Computed values

Within r2SCAN+rVV10, Fr2RbH3 [#139] is found to have a distance to the convex hull of 11 meV per atom, a crystal density of 4.82 g/cm3 and a formation energy with SOC of -0.236 eV atom⁻¹. Rh2HgZnIn4 [#84] was studied in HSE06, where its total magnetic moment per atom equals 0.00 Bohr magnetons per atom. C14H16CuF6N8O6S2 [P-1] was studied in r2SCAN+rVV10, where its nitrogen 2p occupation number per atom equals 3.4, its DOS-weighted average of E − E_VBM over occupied N 2p states equals -5.33 eV, its hydrogen 1s occupation number per atom equals 0.6, its DOS-weighted average of E − E_VBM over occupied H 1s states equals -6.84 eV, its sulfur 3p occupation number per atom equals 1.4 and its DOS-weighted average of E − E_VBM over occupied S 3p states equals -6.77 eV. The (001) surface plane of keutschite (AgCu2AsS4) (terminated by half a layer of Cu over 2 S, from the bulk band edges) was studied in HSE06, where its surface ionization potential (IP) equals 5.44 eV. P63/mmc WS2(0001) covered by Fddd TiSi2(010) was studied in r2SCAN+rVV10 (remark: this method failed a lab check: work of separation), where its work of separation (WoS) equals 0.38 J/m2. KSn2MoF8 [#2] was studied in HSE06, where its magnitude of the largest Mo magnetic moment within atomic spheres equals 1.75 μ_B. Within r2SCAN, TaMnIrAl [#216] is found to have a largest longitudinal component of the piezoelectric stress tensor in any direction of 1.36 C m⁻², a piezoelectric coefficient d33 maximized over crystal orientation of 4.6 pC/N, a maximum shear piezoelectric coefficient d of 7.9 pC/N, an unsigned hydrostatic piezo coefficient dh of 0.0 pC/N, a maximum longitudinal piezoelectric voltage coefficient of 10.8 mV m/N and a maximum piezoelectric coupling k² for the thickness mode of 1.0 %. LaInGe [#63] was studied in r2SCAN, where its ΔEf equals -0.74 eV atom⁻¹.